Computed values

[HSE06] Cs4Cl3Br [I4/mmm], (100) surface, 3.5 Å film: average distance from each atom to its closest neighbor = 3.509 Å, slab thickness between the outermost nuclei = 0.000 Å, minimum interatomic distance = 3.462 Å
[r²SCAN] La2Pt3AlSi4 [P-4m2, no. 115]: La-5d N(E_F) per eV per La atom = 0.52, La-4f N(E_F) per eV per La atom = 0.092, Pt-5d N(E_F) per eV per Pt atom = 0.17, Al-3p N(E_F) per eV per Al atom = 0.13, Si-3p N(E_F) per eV per Si atom = 0.24
[r²SCAN] Sc4Pt7Ga6 [Im-3m, no. 229], (100) facet: specific surface energy = 1.8 J m-2
[r²SCAN] AcNi2Ge2 [C2/c, no. 15]: root mean square Fermi velocity = 3.36 10⁵ m/s, ω_p,mid/ω_p,min = 1.04
[HSE06] Mo2AlC [R3m, no. 160], (11-20) facet, 9.0 Å thick: work function φ = 3.9 eV
[r²SCAN] Ni3Cu3Ga2 [Pmmm, no. 47], (010)-plane biaxial strain: -3%: distance from Cu to its farthest first-shell neighbor = 2.587 Å, out-of-plane strain normal to (010) = 3.356 %
[r2SCAN+D3(BJ)] C14H4S12 [P-1, no. 2], external pressure of 2 GPa: theoretical direct gap E_g,dir = 0.938 eV
[PET-OMat-S (machine-learned potential)] beta1-Cu3Al [Fm-3m]: min. optical phonon freq. at Γ (imag. as negative) = 155.1 1/cm